Simulation summary

crystal & symmetry & system & theory & remark & result \\
\hline
LaCuC & C2/m & - & r2SCAN & - & electrons per atom (filled shells, La 5d) 2.0; band centre from the Fermi level (filled shells, La 5d) -2.75 eV; electrons per atom (filled shells, La 4f) 0.2; band centre from the Fermi level (filled shells, La 4f) -2.30 eV; electrons per atom (filled shells, Cu 3d) 9.7; band centre from the Fermi level (filled shells, Cu 3d) -3.13 eV \\
Ti2MnPt2CuAl2 & P-4m2 & - & rev-vdW-DF2 & - & density of states within about 0.2 eV of the Fermi level 0.485 states/eV per atom \\
substitutional B impurity (Ge or Si site) at the Si0.5Ge0.5-on-Si(110) interface & - & 2D concentration of 1.19×10¹⁴ atoms per cm² & HSE06 & the alloy is an ordered stand-in & energy relative to the main interface site (in place of Si, in the interior of Si) 0.25 eV; energy relative to the main interface site (in place of Si, in the second atomic layer of Si0.5Ge0.5) 0.00 eV; energy relative to the main interface site (in place of Ge, in the second atomic layer of Si0.5Ge0.5) 0.01 eV; energy relative to the main interface site (in place of Ge, in the interior of Si0.5Ge0.5) -0.09 eV \\
Cs3Sr2USe6 & C2/m & - & r2SCAN+rVV10 & - & rms displacement at 298 K (Cs, a) 0.160 Å; rms displacement at 298 K (Cs, b) 0.152 Å; rms displacement at 298 K (Cs, c) 0.134 Å; rms displacement at 298 K (Sr, a) 0.103 Å; rms displacement at 298 K (Sr, b) 0.103 Å; rms displacement at 298 K (Sr, c) 0.119 Å \\
Al4SnO7 & Pmn21 & vanadium-on-Al substitution, Wyckoff 4b, (x, y, z) = (0.24, 0.67, 0.01) & r2SCAN with HSE06 band edges & - & unpaired electrons (charge +2) 0.00; unpaired electrons (charge +1) 1; unpaired electrons (charge 0) 2; unpaired electrons (charge -1) 3; unpaired electrons (charge -2) 4 \\
V2Mo6Cr & P-3m1 & - & r2SCAN & - & elastic constant (C11) 392 GPa; elastic constant (C12) 178 GPa; elastic constant (C13) 194 GPa; elastic constant (C33) 379 GPa; elastic constant (C44) 126 GPa; elastic constant (C14) 32.1 GPa \\
AgGa2 & P-3m1 & - & r2SCAN & - & unscreened plasma energy of free electrons 8.55 eV; least unscreened plasma energy over polarisations 6.54 eV; lowest plasmon 12.26 eV; plasmonic quality −ε1/ε2 at 633 nm 0.89; sunlight absorbed by an opaque piece 20 %; daylight through a 10 nm film 14 % \\
TiNi on GaN(000-1) & - & - & r2SCAN with HSE06 band edges & this method failed its lab check & electron barrier 0.33 eV; hole barrier 2.82 eV \\